r2SCAN+rVV10 predicts that C13H12ClN3O3 [Cc] has a conduction-band effective mass of 12.00 m_e.
DFT-r2SCAN gives Pb3In2O5Se [P4/mmm] (in the unit cell of Ba3In2O5Se) a conduction-band effective mass of 0.21 m_e.